Calculated properties

compound	symmetry	theory	remark	result
rhombohedral K₄BaS₃	R3̄m, No. 166	r2SCAN	-	unit cell volume (hexagonal axes) 790.3 Å³; number of formula units Z 3; volume per atom 32.93 Å³
ScAgGa	P63/mmc	r2SCAN	-	volume of the unit cell 110.3 Å³; number of formula units Z 2
rhombohedral C₅Bi₄	R3c, No. 161	PBEsol+D3(BJ)	doubtful: it relaxed to a cell whose proportions differ from the given one's by over 8%	conventional cell volume (hexagonal axes) 927.4 Å³; number of formula units Z 6
orthorhombic AlGa₃N₄	Pmm2, No. 25	PBE+D3(BJ)	-	unit cell volume 121.7 Å³; number of formula units Z 1; volume per atom 15.21 Å³
orthorhombic Hf₂PtAl	Pmmm, No. 47	PBEsol	-	cell volume V 70.89 Å³; number of formula units Z 1
Zr3FeN	Cmcm	r2SCAN	-	volume of the unit cell 328.0 Å³; number of atoms in the cell 20
Pt2CuAl5	Pm	r2SCAN	-	unit cell volume (8 atoms) 117.1 Å³; volume per atom 14.64 Å³
trigonal PtRuCu₂Al₆	P3m1, No. 156	MACE-MPA-0 (machine-learned potential)	-	volume of the unit cell 154.6 Å³; number of formula units Z 1; volume per atom 15.46 Å³
rhombohedral KSbF₆	R3̄, No. 148	MS-B86bl	-	unit cell volume (hexagonal axes) 441.5 Å³; number of formula units Z 3; volume per atom 18.40 Å³
Sc2TeS2	Immm	r²SCAN+rVV10	-	volume of the unit cell 248.2 Å³; number of formula units Z 2
tetragonal HoLa₂O₄Cl	P4/mmm, No. 123	SevenNet-0 (machine-learned potential)	-	volume of the conventional unit cell 150.2 Å³; number of formula units Z 1
CuTeSeCl	P21/c	r²SCAN+rVV10	-	unit cell volume (16 atoms) 399.4 Å³; volume per atom 24.96 Å³
W2SSe3	P3m1	GFN1-xTB (tight binding)	-	cell volume V 109.9 Å³; number of atoms in the cell 6
monoclinic HgAlSeBr	Cm, No. 8	PBEsol	-	cell volume V 244.8 Å³; number of atoms in the cell 8
trigonal WTi₂SiC₄	P3m1, No. 156	PET-OMat-S (machine-learned potential)	-	cell volume 100.3 Å³; number of atoms in the cell 8; volume per atom 12.54 Å³
monoclinic Ga₃AlAs₃Sb	Pm, No. 6	GFN1-xTB (tight binding)	-	unit cell volume 196.8 Å³; number of formula units Z 1
CrB2	Pbam	r2SCAN	-	cell volume V (Z = 8) 205.2 Å³
rhombohedral LuIn₂GaO₆	R3, No. 146	MACE-MPA-0 (machine-learned potential)	-	cell volume (hexagonal axes, 30 atoms) 373.4 Å³
cubic LiPb₂ReO₆	Fm3̄m, No. 225	PBE	-	volume of the unit cell (Z = 4) 511.7 Å³
tetragonal SrMg₂Ag₂	I4/mmm, No. 139	HSE06	-	cell volume 255.5 Å³; number of formula units Z 2
rhombohedral Bi2Se3	R-3m	optB88-vdW	-	unit cell volume (hexagonal axes) 455.6 Å³; number of formula units Z 3
orthorhombic CuPSe	Pnma, No. 62	r2SCAN	-	cell volume V (12 atoms) 232.0 Å³
trigonal SrAlPbH	P3m1, No. 156	r2SCAN	-	cell volume (4 atoms) 92.44 Å³
orthorhombic NiCu₄Zn	Cmmm, No. 65	r2SCAN	-	unit cell volume 138.0 Å³; number of atoms in the cell 12; volume per atom 11.50 Å³
BiInF6	Pmc21	r²SCAN+rVV10	-	unit cell volume (16 atoms) 197.8 Å³; volume per atom 12.36 Å³
rhombohedral GaCrO₃	R3c, No. 161	r²SCAN+U	-	unit cell volume (hexagonal axes, 30 atoms) 291.9 Å³
tetragonal TlInTe₂	I4̄m2, No. 119	PET-OMat-S (machine-learned potential)	-	unit cell volume (Z = 2) 292.0 Å³
monoclinic Na₂Mn(SO₄)F₂	C2/c, No. 15	r2SCAN	-	cell volume V 492.0 Å³; number of formula units Z 4
TiV2O4	Fd-3m	HSE06	-	unit cell volume (56 atoms) 612.6 Å³
rhombohedral Bi₄Se₃Te₃	R3̄m, No. 166	rev-vdW-DF2	-	volume of the conventional unit cell (hexagonal axes) 952.2 Å³; number of formula units Z 3
gamma TiAl	-	PBEsol	-	unit cell volume 31.83 Å³; number of formula units Z 1
rock-salt ThC	Fm-3m	r2SCAN	-	unit-cell volume 154.3 Å³; number of atoms in the cell 8